Computed values

Q: What does r2SCAN give for OsPtSrO₆ in P312, No. 149?
A: The energy above hull is 25 meV/atom, the cohesive energy is 5.08 eV/atom, the density is 7.47 g/cm³ and the formation energy with spin-orbit coupling is -1.474 eV/atom.

Q: What does r²SCAN+U give for Li₂NiC₂O₆ in P2₁/c, No. 14?
A: The energy above hull is 55 meV/atom and the density is 2.91 g/cm³.

Q: What does r²SCAN+rVV10 give for Hg₂LiCsBr₆ in R-3, No. 148?
A: The energy above hull is 46 meV/atom, the cohesive energy is 2.34 eV/atom, the density is 4.74 g/cm³ and the formation energy with spin-orbit coupling is -1.052 eV/atom.

Task: estimate the r²SCAN+rVV10 result for C₄H₄N₆O₄ in P2₁/c, No. 14.
Answer: energy above hull 463 meV/atom, cohesive energy 4.64 eV/atom and density 1.93 g/cm³

Q: What does r²SCAN+U give for NpMnPb₂O₆ in P2₁/c, No. 14?
A: The energy above hull is 73 meV/atom and the density is 9.36 g/cm³.

When Rb2PbO3 (Pnma) is measured, the density is 5.69 g/cm³ (directly measured, not X-ray density).
Task: estimate the r2SCAN result for Rb2PbO3 in Cmc21.
Answer: energy above hull 0.0 meV/atom, cohesive energy 3.49 eV/atom, density 5.78 g/cm³ and formation energy with spin-orbit coupling -1.314 eV/atom

Task: estimate the r²SCAN+U result for CsBa2MoF8 in P2/m.
Answer: energy above hull 66 meV/atom and density 4.78 g/cm³

Task: estimate the r2SCAN result for NaGaNb(PO4)3 in R3c.
Answer: energy above hull 3 meV/atom, cohesive energy 5.53 eV/atom and density 3.36 g/cm³

Task: estimate the r²SCAN+rVV10 result for UCe₂Rb₃Se₆ in C2/m, No. 12.
Answer: energy above hull 0.0 meV/atom, cohesive energy 4.67 eV/atom, density 5.28 g/cm³ and formation energy with spin-orbit coupling -1.872 eV/atom

Task: estimate the r²SCAN+rVV10 result for C₁₀H₈Br₂N₂Pb in C2/c, No. 15.
Answer: energy above hull 187 meV/atom, cohesive energy 4.97 eV/atom, density 2.86 g/cm³ and formation energy with spin-orbit coupling -0.114 eV/atom

Q: What does r2SCAN give for PaLi₃O₄ in I4/mmm, No. 139?
A: The energy above hull is 0.0 meV/atom, the cohesive energy is 5.71 eV/atom, the density is 6.15 g/cm³ and the formation energy with spin-orbit coupling is -2.910 eV/atom.

Q: What does r2SCAN give for InLiSiF₆ in P312, No. 149?
A: The energy above hull is 23 meV/atom, the cohesive energy is 4.59 eV/atom and the density is 3.39 g/cm³.

Task: estimate the r²SCAN+rVV10 result for Cs4Al2S5 in P-1.
Answer: energy above hull 0.0 meV/atom, cohesive energy 3.91 eV/atom and density 3.51 g/cm³

Task: estimate the r²SCAN+rVV10 result for K₂H₂Po in C2/c, No. 15.
Answer: energy above hull 0.0 meV/atom, cohesive energy 2.44 eV/atom, density 3.37 g/cm³ and formation energy with spin-orbit coupling -0.609 eV/atom

Task: estimate the r2SCAN result for Ga₂KRbH₈ in R-3, No. 148.
Answer: energy above hull 13 meV/atom, cohesive energy 2.41 eV/atom and density 2.26 g/cm³

As measured, HgN3 (P21/c) has a formation enthalpy of 592 kJ/mol for Hg2(N3)2, or 0.767 eV/atom (298 K).
Q: What does r²SCAN+rVV10 give for mercury(I) azide (HgN₃) in P2₁/c, No. 14?
A: The energy above hull is 567 meV/atom, the cohesive energy is 3.25 eV/atom, the density is 6.39 g/cm³ and the formation energy with spin-orbit coupling is 0.535 eV/atom.

Task: estimate the r²SCAN+rVV10 result for C4N5S3Cl3 in P21/m.
Answer: energy above hull 252 meV/atom, cohesive energy 4.40 eV/atom and density 2.13 g/cm³

Task: estimate the r2SCAN result for HgCu₂SiSeS₃ in Cm, No. 8.
Answer: energy above hull 30 meV/atom, cohesive energy 3.49 eV/atom, density 5.51 g/cm³ and formation energy with spin-orbit coupling -0.458 eV/atom

Q: What does r²SCAN+rVV10 give for Pt₂SeS₃ in C2/m, No. 12?
A: The energy above hull is 17 meV/atom, the cohesive energy is 4.46 eV/atom, the density is 7.56 g/cm³ and the formation energy with spin-orbit coupling is -0.428 eV/atom.

Task: estimate the r²SCAN+U+rVV10 result for VRb₂Br₄ in I4/mmm, No. 139.
Answer: energy above hull 27 meV/atom and density 3.88 g/cm³

Task: estimate the r2SCAN result for PbKRbF₆ in P-31c, No. 163.
Answer: energy above hull 28 meV/atom, cohesive energy 3.68 eV/atom, density 3.90 g/cm³ and formation energy with spin-orbit coupling -2.568 eV/atom

Task: estimate the r2SCAN result for NH₄Li₂Be₂F₇ in Pnma, No. 62.
Answer: energy above hull 0.0 meV/atom, cohesive energy 4.42 eV/atom and density 2.08 g/cm³

Q: What does r2SCAN give for OsMgO₄ in Cmmm, No. 65?
A: The energy above hull is 5 meV/atom, the cohesive energy is 5.26 eV/atom, the density is 7.12 g/cm³ and the formation energy with spin-orbit coupling is -1.741 eV/atom.

Q: What does r²SCAN+rVV10 give for In₂MgBr₃Cl in Immm, No. 71?
A: The energy above hull is 63 meV/atom, the cohesive energy is 3.04 eV/atom and the density is 4.20 g/cm³.